{"compound": "VCuZn2", "space_group": "P4/mmm", "method": "r2SCAN", "remark": "not the ground state", "total magnetic moment [μB per formula unit]": 2.02}
{"compound": "Mg4Se3S", "space_group": "Pmm2", "method": "r2SCAN+rVV10", "magnetic moment per formula unit [μB]": 0.00}